With PET-OMat-S (machine-learned potential), we obtain for PtCuZn4 [C2/m, No. 12] a volume of the conventional unit cell of 169.7 Å³ and a number of formula units Z of 2.
With hybrid DFT (HSE06), we obtain for La2CuAuZn4Ge2 [Amm2, No. 38] a cell volume (20 atoms) of 395.9 Å³.
With PET-OMat-S (machine-learned potential), we obtain for GeBiSbS4 [I-4m2, No. 119] a cell volume V (14 atoms) of 342.9 Å³.
Calculations on IrS2 [Pnma, No. 62] with DFT (r2SCAN) yield a unit cell volume of 403.9 Å³ and a number of formula units Z of 8.
Calculations on DyAgTe2 [P-421m, No. 113] with DFT (r2SCAN) yield a volume of the conventional unit cell (8 atoms) of 241.7 Å³.
With MACE-MPA-0 (a learned potential that was trained on PBE), at its own relaxed structure and not DFT's, we obtain for HgCl [I4/mmm, No. 139] a unit cell volume of 249.9 Å³ and a number of atoms in the cell of 8.
With DFT (PBEsol), we obtain for Pt4Pd3In [I4/mmm] a volume of the unit cell of 244.4 Å³ and a number of formula units Z of 2.
With DFT (r2SCAN), we obtain for ordered Ge0.5625Si0.4375 [Cm, No. 8] a volume of the unit cell (32 atoms) of 687.6 Å³.
Calculations on FePd12Pt3 [P4/mmm] with DFT (r2SCAN) yield a unit cell volume of 237.8 Å³ and a number of atoms in the cell of 16.
With LAK, we obtain for Cs2AgSbI6 [Fm-3m, No. 225] a unit cell volume of 1821 Å³, a number of atoms in the cell of 40 and a volume per atom of 45.52 Å³.
With r2SCAN+rVV10, we obtain for Fr3K2CuSb2 [R-3m] a unit cell volume (hexagonal axes, Z = 3) of 972.0 Å³.
Calculations on GdZnCl5 [P4/n] with DFT (r2SCAN) yield a conventional cell volume (Z = 2) of 383.0 Å³.
With rSCAN, we obtain for NaCl-type KI a unit cell volume (8 atoms) of 355.7 Å³.
With EAM (force field), we obtain for L10 AgPd [P4/mmm, No. 123] a cell volume of 31.39 Å³ and a number of atoms in the cell of 2.
Calculations on TaB [Fm-3m] with CHGNet 0.3.0 (machine-learned potential) yield a unit cell volume of 97.18 Å³ and a number of atoms in the cell of 8.
Calculations on AgGaS2 [I4/mcm, No. 140] with DFT (r2SCAN) yield a conventional cell volume (Z = 4) of 322.2 Å³.
With DFT (r2SCAN), we obtain for BaNbB4 [P6/mmm, No. 191] a volume of the conventional unit cell (Z = 1) of 71.51 Å³.
With DFT (PBE), we obtain for Tm9V4Ru [P63/mmc] a volume of the conventional unit cell of 671.4 Å³ and a number of formula units Z of 2.
With DFT (r2SCAN), we obtain for Y6Ni23 [Fm-3m, No. 225] a cell volume V (116 atoms) of 1597 Å³.
Calculations on BCl [P42/nmc] with DFT (LDA) yield a volume of the unit cell (Z = 8) of 308.6 Å³.
With LAK, we obtain for InBNP [P3m1, No. 156] a unit cell volume (4 atoms) of 57.20 Å³ and a volume per atom of 14.30 Å³.
With DFT (r2SCAN), we obtain for CaRhN [P42/mmc, No. 131] a unit-cell volume (Z = 2) of 96.84 Å³ and a volume per atom of 16.14 Å³.
Calculations on Ca2ZrPbO6 [C2/m, No. 12] with DFT (r2SCAN) yield a volume of the conventional unit cell of 271.4 Å³ and a number of atoms in the cell of 20.
With DFT (r2SCAN), we obtain for FeRu3Ga2 [P4/mmm] a unit cell volume of 79.68 Å³ and a number of atoms in the cell of 6.